DFT results

hexagonal LiBaMnH₆ (P-6m2) by r2SCAN -> μ_0M_s 0.35 T, spin polarization at the Fermi level -13 %
tetragonal ScAu₂NiB (P4/mmm) by HSE06 -> E_form -0.17 eV/atom
orthorhombic Ti₃NbCN₂ (Imm2) by PET-OMat-S (machine-learned potential) -> Hill-averaged shear modulus GH 124.4 GPa, Young's modulus (Voigt–Reuss–Hill average) 314.3 GPa, Hill-averaged Poisson ratio 0.264, polycrystalline P-wave velocity 8.255 km/s, transverse sound velocity vt of the polycrystalline aggregate 4.678 km/s, elastic Debye temperature θD 685.3 K
monoclinic NaAg₂CeCl₆ (P2₁/c) by r2SCAN+U -> E above hull 46 meV per atom, theoretical density 3.83 g/cc
monoclinic Sc₂In₃Ga₃N₈ (Cm) by r2SCAN -> lattice parameter a 12.33 angstrom, b-axis lattice constant 3.397 angstrom, lattice constant c 11.84 angstrom
Ruddlesden-Popper Sr3Fe2O6 (I4/mmm) by r2SCAN -> total magnetic moment per atom 0.00 Bohr magnetons per atom
rhombohedral Rh₄SiP (R-3m) by r2SCAN -> reflection dip wavelength λ_dip 610 nm, reflectance at the dip 46 %
P63/mmc Co(10-10) on I4/mmm K2HgO2(001) by r2SCAN+rVV10 -> d_min (film–substrate) 1.85 angstrom, interface dipole (ID) 2.57 eV